At the r2SCAN meta-GGA level, monoclinic CoAl2Si (space group P21/m) shows an electronic DOS g(EF) of 0.263 per eV per atom.